We ran DFT-PBEsol on WMo₂Si₆(001) in Fmmm, no. 69 (slab thickness = 20.3 Å) and found that its computed energy band gap is 0.00 eV.

We ran GW (G0W0 from r2SCAN) on SeS in C2, no. 5 and found that its computed energy band gap is 2.51 eV.